First-principles data

## FeGe2MnZr [I-4m2]
DFT (PBEsol) results
magnetic moment: 0.7 μB/atom

## F7FeMnNa2 [Imma]
r2SCAN+U shifted to the HSE06 gap results
refractive index at long wavelengths: 1.53
electronic permittivity: 2.34
refractive index at 589 nm: 1.67
birefringence at long wavelengths: 0.062
birefringence at 589 nm: 0.133
onset of direct absorption at 1 per μm: 2.09 eV

## MgNi2O3 [Immm]
r2SCAN+U shifted to the HSE06 gap results
refractive index at 589 nm (along a): 2.04
refractive index at 589 nm (along b): 2.09
refractive index at 589 nm (along c): 2.04

## Cr3Si-type Nb3Rh
r2SCAN meta-GGA results
absorption of a small sphere in water (400 to 700 nm): 9.2 μm²/μm³
absorption of a small sphere in water (700 to 1350 nm): 2.7 μm²/μm³

## ordered Ga0.875Al0.125S [P3m1]
rVV10 results
remark: without LO-TO splitting
highest zone-center phonon: 436 cm-1

## Ga2Se2Te2Zn [P1], T = 600 K
r2SCAN+rVV10 results
cubic forces at classical thermal displacements percent of harmonic: 26
four phonon percent of heat carrying phonons scattering: 14
tunnelling percent of conductivity: 3

## As3PdSr2 [Fmmm]
r2SCAN+rVV10 results
reflectance (450 nm): 45 %
reflectance (550 nm): 43 %
reflectance (633 nm): 38 %
reflectance (650 nm): 38 %

## AsRuV [F-43m], Vac_As
r2SCAN with HSE06 band edges results
unpaired electrons (charge +1): 0.00
unpaired electrons (charge 0): 1

## CaMgSr6 [I4/mmm]
r2SCAN meta-GGA results
states at the Fermi level: 0.91 per eV per atom

## MgO5SiV [P1]
r2SCAN+U and HSE06 results
highest polar longitudinal frequency: 1049 cm-1

## ordered HgSe0.6Te0.4 [Imm2], (0 1 0) slab, 11.1 Å slab
optPBE-vdW results
calculated band gap: 0.2 eV

## Cr2HfNa2S6 [C2/m]
r2SCAN meta-GGA results
nearest neighbours (Cr–S): 2.43 Å
nearest neighbours (Hf–S): 2.54 Å
nearest neighbours (Na–S): 2.82 Å

## B2Ni7Sr3 [R-3m]
r2SCAN meta-GGA results
mean Bader charge (Sr): 1.21 e
mean Bader charge (Ni): -0.42 e
mean Bader charge (B): -0.35 e

## As2STe2 [P-1], 2D sheet, 2L
r2SCAN+D3(BJ) results
cleavage energy: 0.3 J/m2

## Al4Mo2O9 [P-3c1]
r2SCAN+U results
shear modulus: 129 GPa
Young's modulus: 327 GPa

## AsFr2LiO4 [Cmc21]
HSE06 hybrid DFT results
calculated least direct gap: 5.24 eV
calculated band gap with spin-orbit coupling: 5.17 eV
calculated least direct gap with spin-orbit coupling: 5.22 eV